Computed values

Co$_2$Y$_3$Si$_7$ (space group Cmmm, orthorhombic) by r²SCAN → plasma frequency 4.09 eV, rms Fermi velocity 4.80 ×10⁵ m/s, resistivity times mean free path 14.9 ×10⁻¹⁶ Ω m², lowest plasma frequency 2.48 eV, highest plasma frequency 4.98 eV, resistivity times mean free path along best axis 10.3 ×10⁻¹⁶ Ω m²